W2MoB2 [P4/mbm] by SevenNet-0 (machine-learned potential) → unit cell volume 116.4 Å³, number of atoms in the cell 10
InGaAl2P4 [Amm2] by HSE → unit cell volume 347.3 Å³, number of atoms in the cell 16
NaBeP [P6_3/mmc] by r²SCAN+rVV10 → unit cell volume 101.3 Å³, number of formula units Z 2
C17H10N5O8Te4 [P-1] by rVV10 → cell volume V 1127 Å³, number of formula units Z 2